r²SCAN+rVV10 predicts that Ca4PBr5 (space group C2/m) has a bulk modulus of 26 GPa.
PET-OMat-S+D3(BJ) (machine-learned potential) gives a neutral Se-on-S antisite (next to 6 Cd) in Cd2SnS2Se (space group P3m1) (24-atom cell, from the pure elements) a formation energy of 0.2 eV.
r2SCAN gives GdClF2 (space group Cmcm) a hole mass (along c) of 0.88 m_e, a hole mass (along b) of 13 m_e and a hole mass (along a) of 36 m_e.
HSE06 gives CdVCl4 (space group C2/m) a theoretical band gap of 3.4 eV.